r2SCAN + SOC predicts that FeRhAs in P21/m has a Rh orbital moment for magnetization along the b axis of 0.006 Bohr magnetons.